Ta4Si3Ge (Cmmm) was studied in LDA, where its cell volume V equals 247.0 Å³ and its number of formula units Z equals 2.

rutile SnO2 was studied in MACE-MPA-0 (machine-learned potential), where its cell volume V equals 75.20 Å³ and its number of formula units Z equals 2.